First-principles data

| formula | space group | method | result |
|---|---|---|---|
| Zr₂Sc₂Se₅S | Pm | SevenNet-0 (machine-learned potential) | unit cell volume 243.9 Å³; number of formula units Z 1 |
| TlLu7Ge4O20 | P1 | r²SCAN | cell volume 442.2 Å³; number of formula units Z 1 |
| carbon (C) | R3̄ | LDA | unit cell volume (hexagonal axes, 24 atoms) 130.9 Å³ |
| KLa2GaO5 | I4/mcm | r²SCAN | cell volume V 545.8 Å³; number of formula units Z 4 |
| SiGe₈C₇ | P3m1 | r2SCAN+rVV10 | conventional cell volume (Z = 1) 218.9 Å³ |
| SrLaAuSi3 | Fmmm | r²SCAN | conventional cell volume 1105 Å³; number of formula units Z 8; volume per atom 23.02 Å³ |
| NiSrO₂ | Cmcm | HSE06 | unit cell volume 220.8 Å³; number of formula units Z 4 |
| ZrAlN₂ | R3̄m | PET-MAD-S 1.6 (machine-learned potential) | conventional cell volume (hexagonal axes) 123.2 Å³; number of formula units Z 3 |
| AuNi₄Nb | F4̄3m | r²SCAN | cell volume 299.5 Å³; number of atoms in the cell 24 |
| TiSnBa₂O₆ | P4/mmm | rigid-ion Morse (force field) | conventional cell volume (Z = 1) 134.2 Å³; volume per atom 13.42 Å³ |
| Co₂LaBaO₆ | P4/mmm | MACE-MPA-0 (machine-learned potential) | volume of the conventional unit cell (Z = 1) 122.6 Å³ |
| Al₂Zn₁₆Mg₁₅Si₃₁P₆₄ | C2 | LAK | cell volume (256 atoms) 5187 Å³; volume per atom 20.26 Å³ |